First-principles data

| formula | symmetry | theory | result |
|---|---|---|---|
| Ag2BiTeI3 | Cm | r2SCAN+D4 | ρ 6.64 g/cm3; ΔE vs. competing phases 34 meV atom⁻¹ |
| RaCeN2 | P63/mmc | r²SCAN | ρ 8.49 g/cm3; ΔE vs. competing phases -30 meV atom⁻¹; cohesive energy Ec 4.88 eV per atom |